Computed values

1. Cd5SeS4 (space group I-4, #82), carriers: holes: HSE06 with spin-orbit coupling where it matters, averaged at 300 K, over all directions mean hole mass in HSE06 0.93 mₑ